Task: estimate the r²SCAN result for YScAg₆ (#12).
Answer: Y 4d PDOS at EF (states/eV/Y atom) 0.94, Sc 3d PDOS at EF (states/eV/Sc atom) 1.00 and Ag 4d PDOS at EF (states/eV/Ag atom) 0.045

Task: estimate the HSE result for Al substituting for Zn (AlZn) in spinel ZnRh₂O₄ (remark: further charges may be stable).
Answer: charge-state transition level (+/0) referenced to the VBM 2.64 eV and charge-state transition level (+/0) under the CBM 0.26 eV

Q: What does r2SCAN+D3 give for α-Na₃AlF₆ (remark: of the electrons alone, at long wavelengths)?
A: The index of refraction (n) is 1.36 and the birefringence δ is 0.00147.
In experiments on Na3AlF6 (P21/c), the refractive index is 1.3389 (cryolite, at 589 nm, anisotropic crystal) and the size of the birefringence is 0.001 (cryolite, monoclinic, at 589 nm, maximum birefringence).

Q: What does r²SCAN give for Pt₂GaSi (#11)?
A: The magnetic moment per atom is 0.00 μB per atom.

Q: What does r2SCAN shifted to the HSE06 gap give for Tm2OS2 (P21/c)?
A: The static refractive index n(0) is 2.36, the high-frequency dielectric constant ε∞ is 5.59, the 589 nm refractive index is 2.46, the long-wavelength Δn is 0.068, the birefringence Δn at 589 nm is 0.080 and the V-number is 20.

Task: estimate the r2SCAN with HSE06 band edges result for a C₄₉-TiSi₂ contact on BP(001) (remark: this method failed a lab check: a barrier's change between two contacts on one III–V crystal; this method failed a lab check: a barrier's change between two nitrides or other such compounds on Si or Ge).
Answer: φBn 0.94 eV and φBp 1.00 eV

Q: What does r2SCAN+rVV10 give for Ag₂SbF₈ (#12)?
A: The saturation magnetic polarisation Js is 0.075 T and the spin polarization P at the Fermi energy is -100 %.

Task: estimate the r2SCAN+rVV10 result for Cs2Bi2PaS6 (C2/m).
Answer: E_hull 40 meV atom⁻¹, cohesive energy Ec 4.12 eV/atom, ρ 5.16 g/cm³ and formation energy with SOC -1.150 eV/atom

Q: What does GGA-PBEsol give for Na₂SiP₂ (#72) (remark: doubtful)?
A: The static dielectric constant κ is 15.2.

Task: estimate the r2SCAN+U result for TiNbO4 (Cm).
Answer: elastic modulus c46 23.1 GPa

Q: What does r2SCAN+rVV10 give for BeO(101̄0) [P6₃mc]/Mo₂N(100) [I4₁/amd] (remark: an idealized interface; this method failed its lab check)?
A: The inverse interfacial capacitance density in the static limit is -1.6 m²/F and the interface contribution to EOT (relaxed ions) is -0.5 Å.

Task: estimate the HSE result for Ca3AlGa2Si2NbO14 (C2).
Answer: computed Eg (direct) 5.513 eV

Q: What does r2SCAN+rVV10 give for amorphous B70Si22Na8 oxide (remark: a learned potential made the glass; this method failed its lab check; its conductivities tend to be low)?
A: The Allen–Feldman (AF) thermal conductivity at T = 300 K is 0.656 W m-1 K-1 and the thermal diffusivity α at 300 K is 0.368 mm²/s.

Q: What does r²SCAN give for LaTiS3 (Pnma)?
A: The electron effective mass along b is 0.62 m_e, the electron effective mass along the a axis is 1.3 m_e and the electron effective mass along c is 2.8 m_e.

Q: What does HISS give for alpha-MoO3 (Pnma) (on the r2SCAN+rVV10 structure)?
A: The computed E_gap is 3.90 eV.
As measured, it has a band gap of 2.9 eV (crystalline).

Q: What does r²SCAN give for Pd₇Se₄ (#18)?
A: The temperature coefficient of resistance (TCR) at 300 K is 0.35 % per K, the ρ(77 K) is 18 micro-ohm cm, the electrical resistivity ρ at 300 K of a 8 nm wire oriented along the most favourable of the three axes is 91 micro-ohm cm, the current-weighted MFP at 300 K is 3.3 nm, the Drude relaxation time at 300 K is 9.9 fs and the Wiedemann–Franz estimate of κe at T = 300 K is 7.9 W m-1 K-1.

Task: estimate the r²SCAN result for ZrPt₂Ag (#139).
Answer: D(EF) with spin-orbit interaction 0.37 per eV per atom

Q: What does r²SCAN give for ScMnPd₆ (#123)?
A: The bulk modulus B0 is 159 GPa.

Q: What does r2SCAN + SOC give for LaCuSe₂ (#14)?
A: The undoped electrical conductivity over relaxation time along the best-conducting direction at 600 K is 6.5e-05 ×10¹⁸ per Ω m s, the undoped electrical conductivity over relaxation time along the best-conducting direction at 900 K is 0.0047 ×10¹⁸ per Ω m s, the undoped conductivity-to-relaxation-time ratio in the second most conductive principal direction at 600 K is 3.6e-05 ×10¹⁸ per Ω m s, the undoped conductivity-to-relaxation-time ratio in the second most conductive principal direction at 900 K is 0.0034 ×10¹⁸ per Ω m s, the smallest principal value of intrinsic σ/τ at 600 K is 2e-05 ×10¹⁸ per Ω m s and the smallest principal value of intrinsic σ/τ at 900 K is 0.0018 ×10¹⁸ per Ω m s.

Task: estimate the r²SCAN result for Ga₂GeS₄ (#66) (remark: has imaginary modes).
Answer: lowest phonon frequency ω_min (imaginary shown as negative) -131 1/cm and upper limit of the phonon spectrum 413 1/cm

Q: What does r2SCAN+U give for Y2AlCrO6 (P21/c)?
A: The V/N is 10.6 Å³/atom.

Q: What does PBEsol+DMFT at 600 K with a fixed double counting, paramagnetic give for BaCo₃N₂ (#164) (double counting: fixed, bands: pbesol, kelvin: 600)?
A: The DMFT-calculated electronic gap of the paramagnet is 0.0 eV, the m*/m_band (DMFT) is 2.19, the Sommerfeld constant per formula unit calculated within DMFT is 91.6 mJ/(mol K²), the DMFT long-time local moment along one axis in the paramagnetic state, maximum over sites is 0.80 μB and the maximum root-mean-square z component of the instantaneous local moment in DMFT is 1.63 μB.

Q: What does HSE give for rhombohedral AsI₃ (#148)?
A: The computed min. direct gap is 3.01 eV.

Q: What does r2SCAN+rVV10 give for NaPaTe₂ (#166)?
A: The V/N is 31.3 Å³/atom.